AuCuRbCsCl₆ (#119)
functional: PBEsol
volume of the conventional unit cell (Z = 2): 526.0 Å³

Ge
functional: PBE
volume of the conventional unit cell: 191.1 Å³
number of atoms in the cell: 8

SnLa₃P₄ (#221)
functional: PBEsol
volume of the conventional unit cell: 207.0 Å³
number of atoms in the cell: 8
volume per atom: 25.87 Å³

CdS₂O₇ (#5)
functional: r2SCAN
volume of the conventional unit cell: 279.8 Å³
number of formula units Z: 2

Ba2HfSnS6 (Pmn21)
functional: PBEsol
volume of the conventional unit cell: 495.8 Å³
number of atoms in the cell: 20

Ga3AlAs4 (Pm)
functional: GFN1-xTB (tight binding)
volume of the conventional unit cell: 374.5 Å³
number of atoms in the cell: 16
volume per atom: 23.41 Å³

Mg2H2O3 (P-3m1)
functional: r2SCAN+D3(BJ)-ATM
volume of the conventional unit cell: 58.65 Å³
number of formula units Z: 1
volume per atom: 8.379 Å³

FeBr₂Cl (#15)
functional: r2SCAN+U+rVV10
volume of the conventional unit cell: 385.4 Å³
number of atoms in the cell: 16

W₂SiGe (#10)
functional: r2SCAN+SOC
volume of the conventional unit cell: 59.74 Å³
number of formula units Z: 1

AlCaO₂ (#1)
functional: r2SCAN
volume of the conventional unit cell: 962.9 Å³
number of formula units Z: 19

Au₂Ta (#139)
functional: r2SCAN+rVV10
volume of the conventional unit cell (Z = 2): 102.5 Å³

TiAgAl (P3m1)
functional: EAM (force field)
volume of the conventional unit cell (3 atoms): 52.20 Å³

Ni₂GeSi (#11)
functional: SevenNet-l3i5 (machine-learned potential)
volume of the conventional unit cell: 102.9 Å³
number of atoms in the cell: 8

P₂O₃ (#56)
functional: PBE+D3(BJ)
volume of the conventional unit cell: 285.5 Å³
number of atoms in the cell: 20

TaNi₂LaO₆ (#146)
functional: PBEsol
volume of the conventional unit cell (hexagonal axes): 341.8 Å³
number of formula units Z: 3

TmZnAl (P63/mmc)
functional: MACE-MPA-0 (machine-learned potential)
volume of the conventional unit cell (Z = 2): 119.1 Å³

Ga₃Sc (#166)
functional: r2SCAN
volume of the conventional unit cell (hexagonal axes): 611.3 Å³
number of atoms in the cell: 36
volume per atom: 16.98 Å³

ZnBa₂O₃ (#164)
functional: rMS-RPBEl
volume of the conventional unit cell: 103.4 Å³
number of formula units Z: 1

K2LiAlH6 (R-3m)
functional: r2SCAN
volume of the conventional unit cell (hexagonal axes): 727.8 Å³
number of atoms in the cell: 60
volume per atom: 12.13 Å³

CH₇Ga₃O (#2)
functional: r2SCAN+D3(BJ)
volume of the conventional unit cell: 353.5 Å³
number of atoms in the cell: 24
volume per atom: 14.73 Å³

Ra3Sr2CaSe3Te3 (Cm)
functional: AM05
volume of the conventional unit cell: 885.3 Å³
number of formula units Z: 2
volume per atom: 36.89 Å³

Zr₂HfCN₂ (#156)
functional: PET-MAD-S 1.6 (machine-learned potential)
volume of the conventional unit cell (6 atoms): 73.79 Å³

TiCu₃ (#225)
functional: PBEsol
volume of the conventional unit cell: 198.8 Å³
number of atoms in the cell: 16

rutile-type RhO₂
functional: r2SCAN
volume of the conventional unit cell: 62.40 Å³
number of formula units Z: 2